First-principles data

Task: estimate the PBEsol result for A15 AlMo₃ (at 3 GPa).
Answer: density of states within about 0.2 eV of the Fermi level 0.410 states/eV per atom

Q: What does PBE give for tetragonal NbTiCP (space group P4/mmm) (remark: doubtful)?
A: The elastic constant C12 is 161.2 GPa.

Task: estimate the PBEsol+DMFT at 600 K with a fixed double counting, paramagnetic result for orthorhombic V₂As (space group Pmmn) (double counting: fixed, kelvin: 600).
Answer: paramagnet's gap by DMFT 0.0 eV, mass enhancement by DMFT 1.7, electronic heat capacity coefficient γ by DMFT, per formula unit 13.9 mJ/(mol K²), paramagnet's largest lasting local moment along one axis by DMFT 0.8 μB and largest instantaneous local moment along one axis by DMFT 2.07 μB

Q: What does HSE06 give for trigonal VNaTeO₆ (space group P3)?
A: The computed least direct gap is 3.26 eV.

In the lab, unstrained MnO (Fm-3m) shows a band gap of 3.7 eV.
Q: What does TPSS give for rhombohedral MnO (space group R3̄m) (-3% biaxial strain in the (0001) plane)?
A: The computed band gap is 0.9 eV.

Q: What does r2SCAN give for orthorhombic PdFe₂K₂O₅ (space group Imma)?
A: The computed least direct gap is 1.81 eV.

Task: estimate the DD-r2SCANH with spin-orbit coupling result for monoclinic AlGaLa₂O₆ (space group C2/m).
Answer: excess of the least direct gap over the band gap by DD-r2SCANH 0.09 eV

Q: What does r2SCAN give for hexagonal Ni₉Ti₂Hf (space group P6₃/mmc)?
A: The net magnetic moment is 0.0 μB per atom.

Q: What does PBEsol give for cubic Sn₃Si₅ (space group P4̄3m)?
A: The Vickers hardness (empirical estimate) is 6.337 GPa, the longitudinal speed of sound in a polycrystal is 5.490 km/s, the transverse speed of sound in a polycrystal is 3.192 km/s and the elastic Debye temperature is 360.5 K.

Q: What does PBEsol give for rhombohedral Al₂PAs (space group R3m)?
A: The formation energy is -0.5 eV per atom.

Task: estimate the r2SCAN result for monoclinic CsGeICl₂ (space group Cm).
Answer: net magnetic moment 0.0 μB per atom

Task: estimate the r2SCAN result for Ta6BeSn2 (space group P-62m).
Answer: formation energy -0.1 eV per atom

Q: What does r2SCAN give for the (010) face of orthorhombic CuNi₂Ba₂N₂ (space group Cmce)?
A: The surface energy is 0.6 J/m².

Task: estimate the r2SCAN+rVV10 result for Na8Li25F33 (space group P-1).
Answer: bulk modulus 39 GPa

When SnS2 (berndtite, P-3m1) is measured, the bulk modulus is 29 GPa (single crystal, isothermal, linear P-V fit to 5 GPa, static compression).
Q: What does PBE+D3(BJ) give for 2H-SnS2 (space group P-3m1) (-0.75% biaxial strain in the (0001) plane)?
A: The bulk modulus is 37 GPa.

Q: What does r2SCAN+rVV10 give for monoclinic ScHoO₂Br₂ (space group P2/c) (remark: 4f moments left out)?
A: The net magnetic moment is 0.0 μB per atom.